Within LDA, TiCo5 in F-43m, cubic is found to have a unit cell volume of 264.4 Å³ and a number of atoms in the cell of 24.
Within HSE12s, La5SbP4 in Immm, orthorhombic is found to have a unit cell volume of 582.0 Å³ and a number of formula units Z of 2.
YBi2O4Cl in P4/mmm, tetragonal was studied in PET-OMat-S+D3(BJ) (machine-learned potential), where its unit cell volume equals 132.5 Å³, its number of atoms in the cell equals 8 and its volume per atom equals 16.57 Å³.
Within r²SCAN+rVV10, KNbCl6 in I-4, tetragonal is found to have a unit cell volume (16 atoms) of 457.8 Å³.
Within r²SCAN, ordered InSb0.5As0.5 in P-4m2, tetragonal is found to have a unit cell volume of 127.2 Å³, a number of atoms in the cell of 4 and a volume per atom of 31.80 Å³.
Within r²SCAN, Mo2Rh3Ir3 in Amm2, orthorhombic is found to have a unit cell volume of 227.0 Å³ and a number of atoms in the cell of 16.
MnFe2O4 in R-3m, rhombohedral was studied in r²SCAN+U+rVV10, where its unit cell volume (hexagonal axes) equals 251.8 Å³, its number of atoms in the cell equals 21 and its volume per atom equals 11.99 Å³.
Within GGA-PBEsol, ZrSiC2 in Cm is found to have a unit cell volume of 193.9 Å³ and a number of atoms in the cell of 16.
Within r²SCAN, La5YGa6 in Cmmm, orthorhombic is found to have a unit cell volume of 626.2 Å³, a number of formula units Z of 2 and a volume per atom of 26.09 Å³.
Within r²SCAN, Y2PdAl in Fm-3m, cubic is found to have a unit cell volume of 365.6 Å³, a number of formula units Z of 4 and a volume per atom of 22.85 Å³.
C10H5ClSe3 in P-1, triclinic was studied in r²SCAN+D3(BJ), where its unit cell volume equals 532.6 Å³, its number of formula units Z equals 2 and its volume per atom equals 14.02 Å³.
Within r²SCAN+rVV10, LiAuO2 in I4122, tetragonal is found to have a unit cell volume of 185.1 Å³, a number of atoms in the cell of 16 and a volume per atom of 11.57 Å³.
Mn2Ni2SiAs in R3m, rhombohedral was studied in r²SCAN, where its unit cell volume (hexagonal axes, Z = 3) equals 253.4 Å³.
Co3NiSi8 in C2/m, monoclinic was studied in r²SCAN, where its unit cell volume (Z = 2) equals 301.4 Å³.
HfTiOS in P-3m1, trigonal was studied in MACE-MPA-0 (machine-learned potential), where its unit cell volume (Z = 2) equals 108.7 Å³.
Within GGA-PBEsol, Na4Zn4AsPSb2 in I4mm, tetragonal is found to have a unit cell volume of 515.5 Å³, a number of atoms in the cell of 24 and a volume per atom of 21.48 Å³.
In4AsSb2P in Pm, monoclinic was studied in GGA-PBE, where its unit cell volume (8 atoms) equals 257.4 Å³.
Within r²SCAN, ZnO in P42/mnm, tetragonal is found to have a unit cell volume of 98.75 Å³ and a number of atoms in the cell of 8.
Within r²SCAN+rVV10, Ga2TeSe in P63mc, hexagonal is found to have a unit cell volume of 219.8 Å³ and a number of formula units Z of 2.
Within PET-OMat-S (machine-learned potential), ZnIn2O4 in Imma, orthorhombic is found to have a unit cell volume of 369.1 Å³ and a number of atoms in the cell of 28.
Within r²SCAN, PrRh4Hg2B2 in P-31m is found to have a unit cell volume of 440.4 Å³ and a number of formula units Z of 3.
LaNi3Pd2 in P6/mmm, hexagonal was studied in r²SCAN, where its unit cell volume (Z = 1) equals 95.76 Å³.
rhombohedral ScF3 in R-3c, rhombohedral was studied in r²SCAN, where its unit cell volume (hexagonal axes) equals 391.2 Å³ and its number of atoms in the cell equals 24.
MoWSb3 in Cm, monoclinic was studied in r²SCAN, where its unit cell volume equals 426.5 Å³, its number of formula units Z equals 4 and its volume per atom equals 21.32 Å³.
Within rev-vdW-DF2, In3Au5O4 in Cm, monoclinic is found to have a unit cell volume (24 atoms) of 466.1 Å³ and a volume per atom of 19.42 Å³.
fluorite-type MgF2 in Fm-3m was studied in GGA-PBEsol, where its unit cell volume (12 atoms) equals 120.3 Å³.
NaTaOH3 in P-1 was studied in WC, where its unit cell volume (12 atoms) equals 132.4 Å³.
NbMoNi4Si6 in Pm was studied in MS-B86bl, where its unit cell volume (12 atoms) equals 166.1 Å³.
Within MACE-MPA-0 (machine-learned potential), ZrRuNiIn in F-43m, cubic is found to have a unit cell volume (16 atoms) of 265.6 Å³ and a volume per atom of 16.60 Å³.
Within PET-OMat-S (machine-learned potential), TiAg6Al in Pmm2, orthorhombic is found to have a unit cell volume of 137.5 Å³ and a number of formula units Z of 1.
ordered Cd0.8Zn0.2Te in R3m, rhombohedral was studied in PET-MAD-S 1.6+D3(BJ) (machine-learned potential), where its unit cell volume (hexagonal axes, 30 atoms) equals 994.7 Å³ and its volume per atom equals 33.16 Å³.
Within GGA-PBEsol, Ti5NbC3 in P31m is found to have a unit cell volume of 116.9 Å³ and a number of formula units Z of 1.